Calculated properties

RPBE gives Na (sodium) [Im-3m] an isotropic shear modulus of 2.56 GPa, an isotropic Young's modulus of 6.86 GPa, an isotropic Poisson's ratio of 0.339, an elastic constant C11 of 8.0 GPa, an elastic constant C12 of 6.7 GPa and an elastic constant C13 of 6.7 GPa. In the lab, Na (Im-3m) shows a shear modulus of 2.53 GPa, a Young's modulus of 6.8 GPa (bcc, 298 K), a Poisson's ratio of 0.32 (bcc, polycrystal, derived from measured elastic moduli), a C11 of 7.3 GPa (300 K) and a C12 of 6.25 GPa (single crystal, 298 K). r²SCAN predicts that the 193Ir Mössbauer effect in Ag2IrO4 [C2/m] has an isomer shift against Ir metal (Ir) of 0.39 mm/s. r²SCAN predicts that HfRhIn [P-62m] has a field gradient Vzz (Hf) of 7.39 ×10²¹ V/m², a field gradient's asymmetry (Hf) of 0.87, a quadrupole coupling size (Hf) of 602 MHz, a highest NQR line (Hf) of 119 MHz, a field gradient Vzz (In) of 10.5 ×10²¹ V/m² and a field gradient's asymmetry (In) of 0.16. r2SCAN+rVV10 predicts that Sr3TaP3O [Pnma] (at a temperature of 300 K) has a frequency below which heat is carried in 100 nm grains (50%) of 51 cm-1 and a frequency below which heat is carried in 100 nm grains (90%) of 97 cm-1. r²SCAN predicts that HgF2 (mercury(II) fluoride) [Fm-3m] has an energy above hull of 0.0 meV/atom, a cohesive energy of 2.35 eV/atom, a density of 9.28 g/cm³ and a formation energy with spin-orbit coupling of -1.591 eV/atom. When it is measured, the cohesive energy is 2.25 eV per atom (heats of formation) and the formation enthalpy is -421 kJ/mol (cubic). r²SCAN predicts that Zn15Ga [P-6m2] has a plasma energy of 8.0 eV, a root mean square Fermi speed of 1.34 ×10⁶ m/s, a coupling weighted logarithmic mean phonon energy of 8.0 meV, a coupling weighted root mean square phonon energy of 12 meV, a lambda times mean square phonon energy of 87 meV² and a phonon energy below which half of lambda lies of 7.4 meV. r2SCAN with spin–orbit coupling predicts that holes in kyawthuite (BiSbO4) [C2/c] has a Seebeck coefficient at 600 K (doping 1e+18 per cm³) of 757 μV/K, a Seebeck coefficient at 600 K (doping 1e+19 per cm³) of 558 μV/K, a Seebeck coefficient at 600 K (doping 1e+20 per cm³) of 362 μV/K and a Seebeck coefficient at 600 K (doping 1e+21 per cm³) of 180 μV/K. PET-OMAD-S (machine-learned potential) predicts that zinc-blende BeSe [F-43m] (+3.38% shear strain between [001] and [110]) has an energy relative to the unstrained cell of 3.865 meV/atom and a shear stress of 2.168 GPa. GGA-PBEsol predicts that Mg4ZnGa [I422] has a lowest optical phonon at the zone centre (negative if imaginary) of 111.7 cm⁻¹. r²SCAN gives malayaite (CaSnSiO5) a hole mass (at 21° from a) of 1.3 m_e, a hole mass (at 21° from the normal to the ab plane) of 4.5 m_e and a hole mass (along b) of 22 m_e. r2SCAN with spin–orbit coupling predicts that p-type carriers in AgCd2GaO4 [I-42m] (remark: The undoped crystal's own electrons and holes change the coefficient by 10 μV/K or more up to 10²⁰ per cm³ at 300 K, up to 10²¹ at 600 K and up to 10²¹ at 900 K, and the second set's often at heavier doping and lower temperature too. Those values, of which some even have their sign reversed, hang on the overlap, and on giving electrons and holes the same relaxation time. r2SCAN can close a real gap. HSE06 gives these bands a gap of 1.07 eV) has a Seebeck coefficient at 900 K (doping 1e+18 per cm³) of -65 μV/K, a Seebeck coefficient at 900 K (doping 1e+19 per cm³) of -63 μV/K, a Seebeck coefficient at 900 K (doping 1e+20 per cm³) of -36 μV/K and a Seebeck coefficient at 900 K (doping 1e+21 per cm³) of 143 μV/K. r2SCAN+rVV10 gives GaTiSbO6 [Fdd2] a density of 5.25 g/cm³, an energy above competing phases of 67 meV/atom and a cohesive energy of 5.40 eV/atom. r2SCAN+U predicts that CoU2O6 [P321] has a mean phonon frequency (Co) of 194 cm-1, a mean phonon frequency (U) of 145 cm-1 and a mean phonon frequency (O) of 365 cm-1. r²SCAN predicts that Pd8Ge2Bi [C2/m] has a states at the Fermi level of 0.39 per eV per atom. r²SCAN gives GdCd2 [P6/mmm] a width of hyperbolic range of 0.00 eV and a mean interband ε2 from 800 to 2500 nm of 28. r²SCAN gives La4CoIn12 [Im-3m] an elastic constant (C11) of 109 GPa, an elastic constant (C12) of 34.3 GPa and an elastic constant (C44) of 39.0 GPa.